Calculated properties

| Crystal | Space group | Method | Result |
|---|---|---|---|
| alpha-osmium tetraphosphide | - | HSE | cell volume V 153.1 Å³; number of atoms in the cell 10 |
| Na2CdSiSe4 | No. 7 | r²SCAN | cell volume V 453.3 Å³; number of atoms in the cell 16 |
| HfNb3PtIn | No. 1 | HSE12s | cell volume V 219.6 Å³; number of formula units Z 2 |
| Cs3Ag3As2 | No. 166 | r2SCAN+rVV10 | cell volume V (hexagonal axes) 771.4 Å³; number of atoms in the cell 24; volume per atom 32.14 Å³ |